Simulation summary

Task: estimate the r²SCAN result for MoCoGa₈ [Pm3̄m, cubic].
Answer: density 6.59 g/cm³, energy above competing phases 43 meV/atom, cohesive energy 3.43 eV/atom and states at Fermi level 0.32 per eV per atom

Q: What does PBEsol give for YPt₃H [P6₃/mmc, hexagonal]?
A: The density is 15.67 g/cm³ and the states at Fermi level is 0.21 per eV per atom.

Task: estimate the r²SCAN result for HfPtSn [F-43m].
Answer: density 12.80 g/cm³, energy above competing phases -231 meV/atom and cohesive energy 6.19 eV/atom

Q: What does r²SCAN give for Ca₅Ir₉B₂Sb₂ [P6̄m2, hexagonal]?
A: The density is 11.82 g/cm³, the energy above competing phases is 25 meV/atom, the cohesive energy is 5.75 eV/atom and the states at Fermi level is 0.40 per eV per atom.